r2SCAN meta-GGA run on FeNi15Cu4 [P21/m] finished: unit cell volume (80 atoms) = 860.8 Å³
AM05 run on SiSn [Fmmm] finished: unit cell volume = 460.4 Å³, number of atoms in the cell = 16, volume per atom = 28.77 Å³
rSCAN run on YScN2 [P4/mmm] finished: unit cell volume = 52.40 Å³, number of atoms in the cell = 4, volume per atom = 13.10 Å³
HSE06 hybrid DFT run on TiIr2Ga [I4/mmm] finished: unit cell volume (Z = 2) = 113.6 Å³
DFT (PBEsol) run on carlinite (Tl2S) finished: unit cell volume (hexagonal axes) = 2290 Å³, number of atoms in the cell = 81
r2SCAN meta-GGA run on cubic SrTiO3 finished: unit cell volume = 59.64 Å³, number of formula units Z = 1, volume per atom = 11.93 Å³
BEEF-vdW run on ZrRuSi [Pnma] finished: unit cell volume = 195.4 Å³, number of formula units Z = 4
r2SCAN meta-GGA run on Cd3ZnS4 [Amm2] finished: unit cell volume = 381.4 Å³, number of formula units Z = 2